Computed values

Task: estimate the PBEsol on HSE06 bands + SOC result for Si3GeSn2 [I-4m2].
Answer: hole mobility at 300 K (mean over directions) 2110 cm²/(V s), hole mobility at 300 K (in the basal plane) 2198 cm²/(V s), hole mobility at 300 K (along c) 1933 cm²/(V s), hole mobility at 300 K (in the strained plane, on average) 2198 cm²/(V s) and hole mobility at 300 K (normal to the strained plane) 1933 cm²/(V s)